Calculated properties

(10-10)-oriented sodium peroxide surface in P-62m, outermost layer Na, subsurface 2 O, Na and Na₂O₂, from the bulk band edges
functional: HSE
surface EA: 0.66 eV

(10-10)-oriented Cs₃ClBr₂ surface in P-3m1, 8.7 Å thick film
functional: HISS
E_vac − E_VBM: 6.09 eV

Ta5W4Mo in P4/mmm
functional: r2SCAN+SOC
DOS within ~0.2 eV of EF: 0.701 states/eV per atom

Y6Ge2SiSe3 in C2/m
functional: r2SCAN+rVV10
stiffness matrix element C44: 69.3 GPa
stiffness matrix element C55: 42.3 GPa
stiffness matrix element C66: 37.6 GPa
stiffness matrix element C15: 12.9 GPa
stiffness matrix element C25: -5.9 GPa
stiffness matrix element C35: -8.9 GPa

La2Mg4FePt in Amm2
functional: r²SCAN
T_Curie: 353 K
T_ord (mean field): 485 K
paramagnetic Curie temperature θp: 485 K
spin wave (SW) bandwidth WSW: 175 meV

Ca4Rh2Ag in I4/mmm
functional: r²SCAN
⟨q_Bader⟩(Ca): 1.26 e
⟨q_Bader⟩(Rh): -1.84 e
⟨q_Bader⟩(Ag): -1.36 e

(01-12)-oriented CaMn(BO₃)₂ surface in R-3, outermost layer half a layer of O, subsurface B, O, half a layer of O and CaMn
functional: r2SCAN+U
offset of occupied surface levels above the VB edge: 0.15 eV
empty surface state depth below EC: 0.33 eV
directionally averaged tensile surface stress: 0.9 N/m

LaCuMg₂S₄ (lanthanum copper magnesium sulfide) in Cmcm, hole carriers
functional: HSE06 with spin–orbit coupling
maximum PF/τ at 300 K: 7.7 ×10¹⁰ W/(m K² s)
maximum PF/τ at 600 K: 18 ×10¹⁰ W/(m K² s)
maximum PF/τ at 900 K: 30 ×10¹⁰ W/(m K² s)